{"formula": "hafnium rhodium platinum boride Hf2Rh5PtB", "sg": "P4/mmm", "xc": "r²SCAN, quasi-harmonic to first order, at constant pressure, with the electrons' part, if any", "Cp(300 K) from r2SCAN [J/(mol K)]": 209.7}
{"formula": "AgZn2AlS4", "sg": "I-42m", "xc": "r²SCAN, quasi-harmonic to first order, at constant pressure, with the electrons' part, if any", "Cp(300 K) from r2SCAN [J/(mol K)]": 179.2}